DFT results

compound, space group, system, functional, remark, result, lab value
In3As2, R-3m, -, LDA, -, density of states within about 0.2 eV of the Fermi energy 0.382 states/eV per atom, -
vanadium tungsten germanide VWGe4, P4/mmm, "(101) slab, 9.1 Å slab", r2SCAN, -, density of states within about 0.2 eV of the Fermi energy 0.592 states/eV per atom, -
manganese gallium oxide, P-3m1, -, LDA+U, not the ground state, density of states within about 0.2 eV of the Fermi energy 0.211 states/eV per atom; near-EF spin polarization 85.09 %; maximum site-projected spin moment 4.546 μB, "MnGa2O4 (cubic, Fd-3m): ordered moment 3.6 μB (for Mn, 4.2 K)"
TlGeP, P3m1, -, optPBE-vdW, -, density of states within about 0.2 eV of the Fermi energy 0.056 states/eV per atom, -
Fe-Co-Ni compound Fe2CoNi3, P2/m, -, optB88-vdW+SOC, -, density of states within about 0.2 eV of the Fermi energy 0.803 states/eV per atom; maximum site-projected spin moment 2.613 μB; maximum magnitude of the site-projected orbital moment 0.076 μB, -
tricopper germanide, I4/mmm, -, vdW-DF-cx, -, density of states within about 0.2 eV of the Fermi energy 0.266 states/eV per atom; average vF 8.424 10⁵ m/s, -
Ca-La compound CaLa, -, "(110)-oriented film, ~10 Å slab cut parallel to the {100} planes of the cubic parent structure", optB88-vdW, -, density of states within about 0.2 eV of the Fermi energy 1.452 states/eV per atom, -
Sn4CSi3, Amm2, -1% (001) biaxial strain, PBEsol, -, density of states within about 0.2 eV of the Fermi energy 0.104 states/eV per atom; E(ε) − E(0) 1.622 meV per atom; avg. in-plane stress (+ = tension) -1.069 GPa, -
TiSe3, P21/m, -, LDA, -, density of states within about 0.2 eV of the Fermi energy 0.172 states/eV per atom, -
Ag-Co-Al compound Ag3Co3Al, R3m, -, PBEsol, -, density of states within about 0.2 eV of the Fermi energy 1.003 states/eV per atom; near-EF spin polarization -55.92 %; maximum site-projected spin moment 1.754 μB, -
Ta-W-Al compound TaW6Al, P4/mmm, -, HSE06, -, density of states within about 0.2 eV of the Fermi energy 0.542 states/eV per atom, -
In5CN4, I4/m, "+2.25% biaxial strain in the (110) plane, other dimensions held", r2SCAN, -, density of states within about 0.2 eV of the Fermi energy 0.489 states/eV per atom; E(ε) − E(0) 14.80 meV per atom; avg. in-plane stress (+ = tension) 8.019 GPa, -
scandium tin carbide Sc6Sn2C, Fm-3m, -, r2SCAN, -, density of states within about 0.2 eV of the Fermi energy 1.038 states/eV per atom, -
Cr-Fe-Ir compound CrFeIr2, I-4m2, -, PBEsol, doubtful, density of states within about 0.2 eV of the Fermi energy 1.070 states/eV per atom; average vF 3.449 10⁵ m/s; maximum site-projected spin moment 1.333 μB, -
Zr3Se, I-4, "(100) surface, 11.0 Å film", r2SCAN, -, density of states within about 0.2 eV of the Fermi energy 0.990 states/eV per atom, -
Li-Ru compound Li3Ru, P63/mmc, in the Mg3Ru lattice, LDA, -, density of states within about 0.2 eV of the Fermi energy 1.037 states/eV per atom; near-EF spin polarization -68.63 %; maximum site-projected spin moment 1.000 μB, -